Calculated properties

When Fm-3m Ir(111) on P3121 AlPO4(10-10) is calculated with r2SCAN+rVV10, the shortest interatomic distance across the interface is 2.08 Å and the interface dipole potential step ΔV is -1.50 eV.
We ran r2SCAN+rVV10 on MAX-phase Ti2AlN (0001) on top of orthorhombic RuP2 (001) and found that its shortest interatomic distance across the interface is 2.42 Å and its interface dipole potential step ΔV is -0.14 eV.
We ran r²SCAN on the Ti13S24 (113) surface (space group P-1) (terminated by TiS2 (out of Ti7S12) over Ti3S5 (out of Ti6S12), Ti6S10 (out of Ti7S12) and Ti6S12 and, on the other side, terminated by TiS2 (out of Ti7S12) over Ti3S7 (out of Ti6S12), Ti6S10 (out of Ti7S12) and Ti6S12) and found that its mean E_surf is 0.75 J/m² and its directionally averaged mean tensile surface stress f is 0.2 N/m.
When a H_i center in LaGeBO5 stillwellite (space group P3_1) (in the growth regime where the defect forms most readily) is calculated with r2SCAN with HSE06 band edges (remark: further charges may be stable), the formation energy for E_F in the middle of the band gap is 1.30 eV.
We ran r²SCAN on NbCoSi (space group Pnma) and found that its electronic density of states at the Fermi level N(E_F) is 0.25 per eV per atom.
We ran HSE06 on a Si_O center in amorphous O0.625Al0.25Hf0.125 (remark: this method failed its lab check; a learned potential made the glass) and found that its standard deviation of the (+2/-2) trap level above E_V among sites is 0.18 eV.
When Ba3BN3 (space group P4/mmm) is calculated with r²SCAN, the B-site V_zz is -3.44 ×10²¹ V/m², the EFG asymmetry (B) is 0.00, the magnitude of C_Q(B) is 3.37 MHz and the highest nuclear quadrupole resonance frequency of boron is 1.69 MHz.
When amorphous La61Nb39 oxide is calculated with r2SCAN+rVV10 (remark: a learned potential made the glass), the mean Born effective charge of lanthanum is 4.27 e, the mean Born effective charge of niobium is 5.45 e and the mean Born effective charge of oxygen is -2.51 e.